Simulation summary

We ran DFT-r2SCAN on SrPtGe3 (space group I4mm, tetragonal) (+3.6% uniaxial strain along [001]) and found that its lowest optical phonon at the zone centre (negative if imaginary) is 91.06 cm⁻¹.
When Fe5Ge2 (space group C2/m, monoclinic) (spins ferromagnetic) is calculated with DFT-PBEsol, the net moment is 1.52 μB/atom.
We ran DFT-r2SCAN on AgZn2WO6 (space group P1, triclinic) and found that its electron density of states mass is 12 m_e, its effective density of conduction states at 300 K is 1.1e+21 per cm³, its distance to the next conduction band of its spin is 2.00 eV, its hole mass is 4.7 m_e, its hole density of states mass is 5.9 m_e and its effective density of valence states at 300 K is 3.6e+20 per cm³.
When B2 ErZn is calculated with DFT-r2SCAN, the interband ε2 (0.5 eV) is 9.5, the interband ε2 (0.75 eV) is 11, the interband ε2 (1 eV) is 12, the interband ε2 (1.25 eV) is 19, the interband ε2 (1.5 eV) is 19 and the interband ε2 (2 eV) is 18.
We ran MVS on Na2Al2SeS3 (space group P1, triclinic) and found that its theoretical band gap is 4.47 eV.
When YGe2TaO8 (space group I-4m2) is calculated with DFT-r2SCAN, the lowest optical phonon at the zone centre (negative if imaginary) is 90.49 cm⁻¹, the mean electronic relative permittivity is 4.156, the long-wavelength refractive index (mean over directions) is 2.039 and the birefringence (extraordinary less ordinary index) is 0.132.
We ran DFT-PBEsol on magnesium titanate (MgTiO3) (space group C2/m, monoclinic) and found that its lowest optical phonon at the zone centre (negative if imaginary) is 108.9 cm⁻¹, its mean electronic relative permittivity is 3.976, its mean lattice thermal conductivity at 300 K is 10.29 W/(m K), its mean lattice thermal conductivity at 300 K with a single isotope of each element is 10.40 W/(m K) and its long-wavelength refractive index (mean over directions) is 1.994. Experiment gives MgTiO3 (R-3) a thermal conductivity of 6.7 W/(m K) (ceramic, 298 K, 1.7% porosity). Experiment gives MgTiO3 (geikielite (hexagonal), R-3) a refractive index of 2.19 (mean index).
When LaSiC6 (space group P2/m, monoclinic) is calculated with r2SCAN+D4, the shear modulus is 74 GPa and the Young's modulus is 187 GPa.
When Sc2NiOs3 (space group R-3m, rhombohedral) is calculated with DFT-r2SCAN, the absorption of a small sphere in water (400 to 700 nm) is 10 μm²/μm³ and the absorption of a small sphere in water (700 to 1350 nm) is 2.9 μm²/μm³.
When a-GeSiSe (atomic ratio Ge:Si:Se = 22:15:63) is calculated with DFT-HSE06 (remark: a learned potential made the glass), the theoretical gap without tail states is 2.314 eV.
We ran r2SCAN+U on ScIn2VO6 (space group R3, rhombohedral) and found that its mean on site force constant (Sc) is 242 N/m, its mean on site force constant (In) is 252 N/m, its mean on site force constant (V) is 283 N/m and its mean on site force constant (O) is 182 N/m.
We ran r2SCAN+U+rVV10 on lead manganite (PbMnO3) (space group P2/c, monoclinic) and found that its electrons per atom (filled shells, O 2p) is 4.9 and its band centre from the Fermi level (filled shells, O 2p) is -4.08 eV.
We ran HSE06 + SOC on Cd4BeTe5 (space group I-4, tetragonal) and found that its undoped conductivity over relaxation time (900 K) is 0.00011 ×10¹⁸ per Ω m s.
We ran r2SCAN with HSE06 band edges on Ba substituting for K in potassium hexafluoroarsenate (KAsF6) (space group R-3m, rhombohedral) and found that its unpaired electrons (charge +1) is 0.00, its unpaired electrons (charge 0) is 1 and its unpaired electrons (charge -1) is 0.00.
When Rb2PbCe2S6 (space group C2/m) is calculated with r2SCAN+rVV10, the nearest neighbours (Ce–S) is 2.73 Å, the nearest neighbours (Pb–S) is 2.95 Å and the nearest neighbours (Rb–S) is 3.33 Å.
We ran HSE06+D3 on ruarsite (RuAsS) (space group P2_1/c, monoclinic) and found that its theoretical least direct gap is 2.08 eV, its theoretical band gap with spin-orbit coupling is 1.60 eV, its density is 7.48 g/cm³ and its energy above competing phases is 24 meV/atom. When it is measured, the optical gap is 1.2 eV (arsenopyrite type, 298 K, approximate, diffuse reflectance) and the density is 7.08 g/cm³ (arsenopyrite type, 298 K, X-ray density).
We ran r2SCAN with HSE06 band edges on a Sr self-interstitial in SrSc2S4 (space group Pnma, orthorhombic) (in the growth that favours it most) (remark: further charges may be stable) and found that its formation energy with Fermi level at valence band top (charge +2) is 0.59 eV.
When the (101) surface plane of lithium ytterbium oxide (LiYbO2) (space group I4_1/amd, tetragonal) (outermost layer Li2O2, subsurface Yb2O, from the bulk band edges) is calculated with DFT-r2SCAN, the surface ionization energy is 4.77 eV.
When GaBPSb (space group I212121) is calculated with HLE17, the mean electron mass is 0.35 m_e.
We ran DFT-HSE06 on an In monovacancy in indium(III) selenide (In2Se3) (space group Cc, monoclinic) (site 4a at 0 0.08 0) (remark: further charges may be stable) and found that its transition level above valence band (+1/0) is 0.20 eV, its transition level below conduction band (+1/0) is 1.28 eV, its transition level above valence band (0/-1) is 0.46 eV and its transition level below conduction band (0/-1) is 1.03 eV.
When C14H19NO5 (space group P1, triclinic) is calculated with r2SCAN+rVV10, the field gradient Vzz (N) is -8.85 ×10²¹ V/m², the field gradient's asymmetry (N) is 0.12, the quadrupole coupling size (N) is 4.37 MHz and the highest NQR line (N) is 3.41 MHz.
When H in an interstitial position in BaZnAsF (space group P4/nmm, tetragonal) is calculated with r2SCAN with HSE06 band edges, the transition level above valence band (+1/0) is 0.99 eV and the transition level below conduction band (+1/0) is 0.01 eV.
We ran r2SCAN+rVV10 on Cs2Y2SeS3 (space group P3m1) and found that its energy above hull is 3 meV/atom, its cohesive energy is 4.92 eV/atom and its density is 4.37 g/cm³.
We ran DFT-r2SCAN on BiPdSe (space group P3m1, trigonal) and found that its reflectance (450 nm) is 63 %, its reflectance (550 nm) is 70 %, its reflectance (633 nm) is 65 % and its reflectance (650 nm) is 64 %.
We ran BEEF-vdW on Sc substituting for Hf in hafnium digermanide (HfGe2) (space group P3_212, trigonal) (1 in 9) (remark: doubtful: it includes the strain energy of another functional's geometry) and found that its substitution energy is 0.04 eV.
We ran DFT-PBEsol on GaPbBi2 (space group Fm-3m) and found that its volume is 27.6 Å³/atom.
When a Pm-3m SrHg (110)/P6_3/m LaBr3 (10-11) Schottky contact is calculated with r2SCAN+rVV10 with HSE06 band edges (remark: this method failed a lab check: a barrier's change between two metals on one substrate), the electron barrier is 0.632 eV and the hole barrier is 3.77 eV.
When In0.75Ga0.25As0.75Sb0.25/InAs on Al0.0625Ga0.9375Sb(001) is calculated with HSE06 + SOC, the electron barrier from the first layer into the second is -0.064 eV, the hole barrier from the first layer into the second is 0.215 eV, the theoretical first layer's gap is 0.105 eV and the theoretical second layer's gap is 0.256 eV.
We ran r2SCAN+rVV10 on Ca6AlSb2 (space group P-62m, hexagonal) and found that its magnetisation is 0.040 T and its spin polarisation at Fermi level is 90 %.
We ran r2SCAN and HSE06 on joegoldsteinite (manganese thiochromite) and found that its electronic permittivity is 7.38, its ionic permittivity is 2.67, its refractive index is 2.72, its birefringence is 0.000, its reflectance below the gap is 0.213 and its electronic polarisability is 20.9 Å³ per formula unit.
When SrMn(SO4)2 (space group R-3, rhombohedral) is calculated with r2SCAN+U, the bulk modulus is 64 GPa.
When Si on N's site in beta-Ge3N4 (space group P63/m) (site 6h at 0.33 0.3 0.25) is calculated with DFT-HSE06, the transition level above valence band (+2/+1) is 1.23 eV, the transition level below conduction band (+2/+1) is 2.47 eV, the transition level above valence band (+1/0) is 2.98 eV, the transition level below conduction band (+1/0) is 0.72 eV, the transition level above valence band (0/-1) is 3.23 eV and the transition level below conduction band (0/-1) is 0.47 eV.